ZrTi2ZnIn2 (space group I4/mmm, tetragonal) was studied in LDA (remark: doubtful: it includes the strain energy of another functional's geometry), where its energy of formation equals -0.26 eV/atom.

In3P2As (space group Imm2) was studied in r2SCAN, where its energy of formation equals -0.38 eV/atom.

Within r2SCAN, Sr2InTiS5 (space group Cmc21, orthorhombic) is found to have an energy of formation of -1.72 eV/atom.

Within PBEsol, TaRh (space group Pmma, orthorhombic) is found to have an energy of formation of -0.44 eV/atom.

CsBiSnI6 (space group P312) was studied in r2SCAN+rVV10, where its energy of formation equals -0.77 eV/atom.

TaPd2Cu (space group P4/mmm, tetragonal) was studied in HSE06 (remark: doubtful: it includes the strain energy of another functional's geometry), where its energy of formation equals -0.34 eV/atom.

BaMg3Pt2 (space group C2/m, monoclinic) was studied in r2SCAN, where its energy of formation equals -0.72 eV/atom.

C15 YFe2 was studied in r2SCAN+rVV10, where its energy of formation equals 0.04 eV/atom.

Fe7Ge4 (space group Cmcm) was studied in r2SCAN, where its energy of formation equals 0.03 eV/atom.

LiMoO3 (space group R3c, rhombohedral) was studied in r2SCAN, where its energy of formation equals -2.19 eV/atom.

Within r2SCAN+rVV10, Ag2MnGeTe4 (space group I-42m, tetragonal) is found to have an energy of formation of -0.16 eV/atom.

Within r2SCAN, LaYRh4 (space group F-43m, cubic) is found to have an energy of formation of -0.72 eV/atom.

GeZr3C3Sn (space group Amm2, orthorhombic) was studied in r2SCAN, where its energy of formation equals 0.16 eV/atom.

Within vdW-DF2, AuAl (space group P63/mcm, hexagonal) (remark: doubtful: it includes the strain energy of another functional's geometry) is found to have an energy of formation of -0.30 eV/atom. In the lab, AuAl (phase not stated) shows a formation enthalpy of -18.5 kcal/mol (298 K).

LuWO4 (space group Cmmm, orthorhombic) was studied in r2SCAN, where its energy of formation equals -2.82 eV/atom.

La3Co4Si4 (space group I-43m) was studied in r2SCAN, where its energy of formation equals -0.60 eV/atom.

CoF2 (space group P42/mnm) was studied in r2SCAN+U, where its energy of formation equals -2.36 eV/atom. Measurements on CoF2 (P42/mnm) find a formation enthalpy of -159 kcal/mol (single crystal, 298 K).

Within PBEsol, BeCuGaTe3 (space group Cc, monoclinic) is found to have an energy of formation of -0.26 eV/atom.

Within r2SCAN, Ca2CoIr3Ge4 (space group P-4m2) is found to have an energy of formation of -0.58 eV/atom.

Within r2SCAN, CaRh2GaP (space group I4mm, tetragonal) is found to have an energy of formation of -1.02 eV/atom.

Ni5Ir (space group Cmmm, orthorhombic) was studied in r2SCAN, where its energy of formation equals 0.02 eV/atom.

Within r2SCAN, a 2D sheet of ScGe2Sb3Te8 (space group Cm, monoclinic) (1 layer thick) (remark: doubtful: it includes the strain energy of another functional's geometry) is found to have an energy of formation of -0.13 eV/atom.

AgCu3 (space group Cmmm, orthorhombic) was studied in LDA, where its energy of formation equals 0.10 eV/atom.

Within r2SCAN, PaInPb2 (space group P4/mmm, tetragonal) is found to have an energy of formation of -0.17 eV/atom.